With DFT-r2SCAN, we obtain for Cu₂SnSiAs₄ [#82] an electric field gradient (EFG) Vzz at tin nuclei of -1.43 ×10²¹ V/m², an electric field gradient asymmetry η at the tin nucleus of 0.00, an electric field gradient (EFG) Vzz at silicon nuclei of 0.31 ×10²¹ V/m², an electric field gradient asymmetry η at the silicon nucleus of 0.00, an electric field gradient (EFG) Vzz at arsenic nuclei of -11.1 ×10²¹ V/m² and an electric field gradient asymmetry η at the arsenic nucleus of 0.91.

Calculations on Hg₃Ga₂I₂ [#10] with r2SCAN+rVV10 yield an electric field gradient (EFG) Vzz at gallium nuclei of -12.6 ×10²¹ V/m², an electric field gradient asymmetry η at the gallium nucleus of 0.36, an unsigned quadrupole coupling constant (QCC) of Ga of 52.0 MHz, a highest-frequency Ga NQR line of 26.5 MHz, an electric field gradient (EFG) Vzz at iodine nuclei of -27.8 ×10²¹ V/m² and an electric field gradient asymmetry η at the iodine nucleus of 0.19.

Calculations on TiRh4Zn2In [P4/mmm] with DFT-r2SCAN yield an electric field gradient (EFG) Vzz at indium nuclei of 0.13 ×10²¹ V/m², an electric field gradient asymmetry η at the indium nucleus of 0.00, an unsigned quadrupole coupling constant (QCC) of In of 2.50 MHz and a highest-frequency In NQR line of 0.417 MHz.

With DFT-r2SCAN, we obtain for Sr2CoN2 [C2/m] an electric field gradient (EFG) Vzz at cobalt nuclei of -2.70 ×10²¹ V/m², an electric field gradient asymmetry η at the cobalt nucleus of 0.48, an unsigned quadrupole coupling constant (QCC) of Co of 27.5 MHz and a highest-frequency Co NQR line of 5.74 MHz.

Calculations on ordered K₀.₇₅Na₀.₂₅Se [#71] with r2SCAN+rVV10 yield an electric field gradient (EFG) Vzz at sodium nuclei of 2.07 ×10²¹ V/m², an electric field gradient asymmetry η at the sodium nucleus of 0.14, an unsigned quadrupole coupling constant (QCC) of Na of 5.20 MHz, a highest-frequency Na NQR line of 2.61 MHz, an electric field gradient (EFG) Vzz at selenium nuclei of 62.3 ×10²¹ V/m² and an electric field gradient asymmetry η at the selenium nucleus of 0.04.

With DFT-r2SCAN, we obtain for Cr₂Ni₆Pt [#12] an electric field gradient (EFG) Vzz at chromium nuclei of 1.33 ×10²¹ V/m², an electric field gradient asymmetry η at the chromium nucleus of 0.44, an unsigned quadrupole coupling constant (QCC) of Cr of 4.83 MHz and a highest-frequency Cr NQR line of 2.49 MHz.

With DFT-r2SCAN, we obtain for Sr₃LaRhO₆ [#167] an electric field gradient (EFG) Vzz at strontium nuclei of -6.18 ×10²¹ V/m², an electric field gradient asymmetry η at the strontium nucleus of 0.52, an unsigned quadrupole coupling constant (QCC) of Sr of 45.6 MHz, a highest-frequency Sr NQR line of 7.43 MHz, an electric field gradient (EFG) Vzz at lanthanum nuclei of -38.5 ×10²¹ V/m² and an electric field gradient asymmetry η at the lanthanum nucleus of 0.00.

With r2SCAN+rVV10, we obtain for AcOAt [#129] an electric field gradient (EFG) Vzz at astatine nuclei of -2.65 ×10²¹ V/m² and an electric field gradient asymmetry η at the astatine nucleus of 0.00.

Calculations on Mn₁₄FeCo [#123] with DFT-r2SCAN yield an electric field gradient (EFG) Vzz at iron nuclei of -9.30 ×10²¹ V/m², an electric field gradient asymmetry η at the iron nucleus of 0.00, an electric field gradient (EFG) Vzz at cobalt nuclei of -0.72 ×10²¹ V/m², an electric field gradient asymmetry η at the cobalt nucleus of 0.00, an unsigned quadrupole coupling constant (QCC) of Co of 7.28 MHz and a highest-frequency Co NQR line of 1.56 MHz.

With DFT-r2SCAN, we obtain for quadruple perovskite LaCu₃Ru₄O₁₂ an electric field gradient (EFG) Vzz at lanthanum nuclei of 0.00 ×10²¹ V/m², an electric field gradient (EFG) Vzz at copper nuclei of -6.44 ×10²¹ V/m², an electric field gradient asymmetry η at the copper nucleus of 0.35, an unsigned quadrupole coupling constant (QCC) of Cu of 34.3 MHz, a highest-frequency Cu NQR line of 17.5 MHz and an electric field gradient (EFG) Vzz at ruthenium nuclei of 1.18 ×10²¹ V/m².

Calculations on MgCu5 [P-62m] with DFT-r2SCAN yield an electric field gradient (EFG) Vzz at magnesium nuclei of 0.34 ×10²¹ V/m², an electric field gradient asymmetry η at the magnesium nucleus of 0.00, an unsigned quadrupole coupling constant (QCC) of Mg of 1.65 MHz and a highest-frequency Mg NQR line of 0.494 MHz.

Calculations on PtAu₂Sb₆ [#162] with r2SCAN+rVV10 yield an electric field gradient (EFG) Vzz at antimony nuclei of 5.06 ×10²¹ V/m², an electric field gradient asymmetry η at the antimony nucleus of 0.63, an unsigned quadrupole coupling constant (QCC) of Sb of 66.5 MHz and a highest-frequency Sb NQR line of 18.7 MHz.

Calculations on RaGdCuO₂(BO₃) [#100] with r2SCAN+U yield an electric field gradient (EFG) Vzz at copper nuclei of -7.93 ×10²¹ V/m², an electric field gradient asymmetry η at the copper nucleus of 0.19, an unsigned quadrupole coupling constant (QCC) of Cu of 42.2 MHz, a highest-frequency Cu NQR line of 21.2 MHz, an electric field gradient (EFG) Vzz at boron nuclei of 2.79 ×10²¹ V/m² and an electric field gradient asymmetry η at the boron nucleus of 0.02.

With DFT-r2SCAN, we obtain for LaYPd₄Ge₂ [#187] an electric field gradient (EFG) Vzz at germanium nuclei of 6.44 ×10²¹ V/m², an electric field gradient asymmetry η at the germanium nucleus of 0.00, an unsigned quadrupole coupling constant (QCC) of Ge of 30.5 MHz and a highest-frequency Ge NQR line of 5.09 MHz.

With r2SCAN+rVV10, we obtain for CaSnAs [#129] an electric field gradient (EFG) Vzz at calcium nuclei of 3.72 ×10²¹ V/m², an electric field gradient asymmetry η at the calcium nucleus of 0.00, an unsigned quadrupole coupling constant (QCC) of Ca of 3.67 MHz, a highest-frequency Ca NQR line of 0.786 MHz, an electric field gradient (EFG) Vzz at tin nuclei of -13.1 ×10²¹ V/m² and an electric field gradient asymmetry η at the tin nucleus of 0.00.

Calculations on RbLaTiO₄ [#129] with DFT-r2SCAN yield an electric field gradient (EFG) Vzz at rubidium nuclei of 5.16 ×10²¹ V/m², an electric field gradient asymmetry η at the rubidium nucleus of 0.00, an unsigned quadrupole coupling constant (QCC) of Rb of 16.7 MHz, a highest-frequency Rb NQR line of 8.33 MHz, an electric field gradient (EFG) Vzz at lanthanum nuclei of -15.6 ×10²¹ V/m² and an electric field gradient asymmetry η at the lanthanum nucleus of 0.00.

With r2SCAN+U+rVV10, we obtain for K₂TlCu₂Cl₆ [#12] an electric field gradient (EFG) Vzz at potassium nuclei of -1.10 ×10²¹ V/m², an electric field gradient asymmetry η at the potassium nucleus of 0.65, an unsigned quadrupole coupling constant (QCC) of K of 1.61 MHz, a highest-frequency K NQR line of 0.859 MHz, an electric field gradient (EFG) Vzz at thallium nuclei of -11.6 ×10²¹ V/m² and an electric field gradient asymmetry η at the thallium nucleus of 0.30.

With DFT-r2SCAN, we obtain for Zr3Rh2CuAl3 [P-62m] an electric field gradient (EFG) Vzz at copper nuclei of 3.69 ×10²¹ V/m², an electric field gradient asymmetry η at the copper nucleus of 0.00, an unsigned quadrupole coupling constant (QCC) of Cu of 19.6 MHz, a highest-frequency Cu NQR line of 9.82 MHz, an electric field gradient (EFG) Vzz at aluminum nuclei of 1.53 ×10²¹ V/m² and an electric field gradient asymmetry η at the aluminum nucleus of 0.94.

Calculations on Hf₄PtGe [#124] with DFT-r2SCAN yield an electric field gradient (EFG) Vzz at germanium nuclei of 13.1 ×10²¹ V/m² and an electric field gradient asymmetry η at the germanium nucleus of 0.00.

Calculations on Fe2Rh3Pd [P4/mmm] with DFT-r2SCAN yield an electric field gradient (EFG) Vzz at iron nuclei of 0.91 ×10²¹ V/m², an electric field gradient asymmetry η at the iron nucleus of 0.00, an electric field gradient (EFG) Vzz at palladium nuclei of -1.38 ×10²¹ V/m², an electric field gradient asymmetry η at the palladium nucleus of 0.00, an unsigned quadrupole coupling constant (QCC) of Pd of 22.1 MHz and a highest-frequency Pd NQR line of 6.62 MHz.

Calculations on MgIr₂Cu [#12] with DFT-r2SCAN yield an electric field gradient (EFG) Vzz at magnesium nuclei of -2.33 ×10²¹ V/m², an electric field gradient asymmetry η at the magnesium nucleus of 0.32, an unsigned quadrupole coupling constant (QCC) of Mg of 11.2 MHz, a highest-frequency Mg NQR line of 3.29 MHz, an electric field gradient (EFG) Vzz at copper nuclei of -4.42 ×10²¹ V/m² and an electric field gradient asymmetry η at the copper nucleus of 0.46.

With DFT-r2SCAN, we obtain for Fr2GeTe3O12 [R-3m] an electric field gradient (EFG) Vzz at tellurium nuclei of -16.2 ×10²¹ V/m² and an electric field gradient asymmetry η at the tellurium nucleus of 0.25.

Calculations on Sr₂EuNbO₆ [#14] with DFT-r2SCAN yield an electric field gradient (EFG) Vzz at strontium nuclei of -4.99 ×10²¹ V/m², an electric field gradient asymmetry η at the strontium nucleus of 0.08, an unsigned quadrupole coupling constant (QCC) of Sr of 36.8 MHz, a highest-frequency Sr NQR line of 6.13 MHz, an electric field gradient (EFG) Vzz at niobium nuclei of 1.78 ×10²¹ V/m² and an electric field gradient asymmetry η at the niobium nucleus of 0.88.

With DFT-r2SCAN, we obtain for V2CrPt9 [P4/mmm] an electric field gradient (EFG) Vzz at vanadium nuclei of -1.72 ×10²¹ V/m², an electric field gradient asymmetry η at the vanadium nucleus of 0.00, an unsigned quadrupole coupling constant (QCC) of V of 2.17 MHz, a highest-frequency V NQR line of 0.464 MHz, an electric field gradient (EFG) Vzz at chromium nuclei of -0.99 ×10²¹ V/m² and an electric field gradient asymmetry η at the chromium nucleus of 0.00.

With r2SCAN+U, we obtain for BaCo₂(PO₄)₂ [#14] an electric field gradient (EFG) Vzz at barium nuclei of 14.4 ×10²¹ V/m², an electric field gradient asymmetry η at the barium nucleus of 0.50, an unsigned quadrupole coupling constant (QCC) of Ba of 82.3 MHz, a highest-frequency Ba NQR line of 42.8 MHz, an electric field gradient (EFG) Vzz at cobalt nuclei of -6.12 ×10²¹ V/m² and an electric field gradient asymmetry η at the cobalt nucleus of 0.12.

With r2SCAN+rVV10, we obtain for MnHfSe₄ [#10] an electric field gradient (EFG) Vzz at manganese nuclei of 1.59 ×10²¹ V/m², an electric field gradient asymmetry η at the manganese nucleus of 0.48, an unsigned quadrupole coupling constant (QCC) of Mn of 12.7 MHz, a highest-frequency Mn NQR line of 3.65 MHz, an electric field gradient (EFG) Vzz at hafnium nuclei of -4.20 ×10²¹ V/m² and an electric field gradient asymmetry η at the hafnium nucleus of 0.90.

With DFT-r2SCAN, we obtain for Rb₂Mg₃ScF₁₂ [#166] an electric field gradient (EFG) Vzz at rubidium nuclei of -0.03 ×10²¹ V/m², an electric field gradient (EFG) Vzz at magnesium nuclei of 0.61 ×10²¹ V/m², an electric field gradient asymmetry η at the magnesium nucleus of 0.52, an unsigned quadrupole coupling constant (QCC) of Mg of 2.95 MHz, a highest-frequency Mg NQR line of 0.844 MHz and an electric field gradient (EFG) Vzz at scandium nuclei of 1.38 ×10²¹ V/m².

Calculations on C₄H₁₂I₃O₂S₂Tl [#15] with r2SCAN+rVV10 yield an electric field gradient (EFG) Vzz at sulfur nuclei of -20.6 ×10²¹ V/m², an electric field gradient asymmetry η at the sulfur nucleus of 0.41, an unsigned quadrupole coupling constant (QCC) of S of 34.5 MHz and a highest-frequency S NQR line of 17.8 MHz.

Calculations on Rb₂AuBrF₈ [#71] with DFT-r2SCAN yield an electric field gradient (EFG) Vzz at rubidium nuclei of -2.17 ×10²¹ V/m², an electric field gradient asymmetry η at the rubidium nucleus of 0.15, an unsigned quadrupole coupling constant (QCC) of Rb of 6.99 MHz, a highest-frequency Rb NQR line of 3.51 MHz, an electric field gradient (EFG) Vzz at bromine nuclei of -159 ×10²¹ V/m² and an electric field gradient asymmetry η at the bromine nucleus of 0.00.

Calculations on TiTa3Cr8 [R3m] with DFT-r2SCAN yield an electric field gradient (EFG) Vzz at titanium nuclei of -0.02 ×10²¹ V/m².

With DFT-r2SCAN, we obtain for PdGa₁₂Al₆ [#148] an electric field gradient (EFG) Vzz at palladium nuclei of 1.74 ×10²¹ V/m², an electric field gradient asymmetry η at the palladium nucleus of 0.00, an unsigned quadrupole coupling constant (QCC) of Pd of 27.7 MHz, a highest-frequency Pd NQR line of 8.32 MHz, an electric field gradient (EFG) Vzz at aluminum nuclei of 1.52 ×10²¹ V/m² and an electric field gradient asymmetry η at the aluminum nucleus of 0.62.

Calculations on Sc₂RhAl₃ [#194] with DFT-r2SCAN yield an electric field gradient (EFG) Vzz at scandium nuclei of 0.63 ×10²¹ V/m², an electric field gradient asymmetry η at the scandium nucleus of 0.00, an unsigned quadrupole coupling constant (QCC) of Sc of 3.36 MHz, a highest-frequency Sc NQR line of 0.721 MHz, an electric field gradient (EFG) Vzz at rhodium nuclei of 2.13 ×10²¹ V/m² and an electric field gradient asymmetry η at the rhodium nucleus of 0.00.